Ba2SrRhO6 [Fm-3m, #225] by r²SCAN → Vzz(Ba) 0.39 ×10²¹ V/m², asymmetry parameter η of the Ba EFG tensor 0.00, Ba NQCC (absolute value) 2.23 MHz, highest Ba NQR frequency 1.11 MHz, Vzz(Sr) 0.01 ×10²¹ V/m², asymmetry parameter η of the Sr EFG tensor 0.00
U2RhIn8 [P4/mmm, #123] by r²SCAN → stiffness coefficient c11 137 GPa, stiffness coefficient c12 45.1 GPa, stiffness coefficient c13 47.6 GPa, stiffness coefficient c33 134 GPa, stiffness coefficient c44 46.7 GPa, stiffness coefficient c66 45.3 GPa